compound; space group; theory; result
IrAsTe; P2₁3, No. 198; HSE06 hybrid DFT; cell volume (12 atoms) 234.3 Å³
Ag2SiS3; Cmc21; r2SCAN meta-GGA; cell volume (24 atoms) 509.8 Å³
PdPtTe4; P-3m1; r2SCAN meta-GGA; "cell volume V 152.5 Å³; number of atoms in the cell 6"
K₂MgSiS₄; I-42m, No. 121; PET-OMAD-S (machine-learned potential); "cell volume V 364.2 Å³; number of atoms in the cell 16"
La₃Co; Immm, No. 71; r2SCAN+rVV10; "unit cell volume 252.3 Å³; number of atoms in the cell 8; volume per atom 31.54 Å³"
YNi₄In; F-43m, No. 216; r2SCAN meta-GGA; unit cell volume (Z = 4) 341.3 Å³
rutile-type CoF₂; -; PBEsol, at 300 K with vibrations, on the crystal relaxed again in that; "unit cell volume 69.06 Å³; number of atoms in the cell 6"
CsFe₂O₄; Cm, No. 8; r2SCAN+U; "cell volume V (28 atoms) 510.2 Å³; volume per atom 18.22 Å³"